Simulation summary

According to r²SCAN+rVV10, rhombohedral RbLaSe2 in R-3m has an energy above hull of 0.0 meV/atom, a cohesive energy of 4.70 eV/atom and a density of 4.72 g/cm³.
At the r²SCAN+U level, orthorhombic Li4AgCrCl8 in Cmmm shows an energy above hull of 15 meV/atom and a density of 2.82 g/cm³.
Experimentally, MgCr2O4 (Fd-3m) has a density of 4.415 g/cm³ (picrochromite, spinel, 299 K, X-ray diffraction). According to r²SCAN+U, spinel magnesium chromite has an energy above hull of 0.0 meV/atom and a density of 4.39 g/cm³.
At the r2SCAN meta-GGA level, tetragonal Na4NpS5 in I4/m shows an energy above hull of 73 meV/atom, a cohesive energy of 3.72 eV/atom, a density of 3.67 g/cm³ and a formation energy with spin-orbit coupling of -1.390 eV/atom.
At the r²SCAN+rVV10 level, triclinic C4H7CdN3O6S in P-1 shows an energy above hull of 136 meV/atom, a cohesive energy of 4.50 eV/atom and a density of 2.47 g/cm³.
According to r²SCAN+rVV10, triclinic NH4NiMoSe4 in P1 has an energy above hull of 51 meV/atom, a cohesive energy of 3.65 eV/atom and a density of 4.36 g/cm³.
At the r2SCAN meta-GGA level, rhombohedral EuC2O2N2 in R3c shows an energy above hull of 1 meV/atom, a cohesive energy of 6.00 eV/atom and a density of 4.69 g/cm³.
At the r²SCAN+U+rVV10 level, RbMnTiCl6 in C2/c shows an energy above hull of 22 meV/atom and a density of 2.57 g/cm³.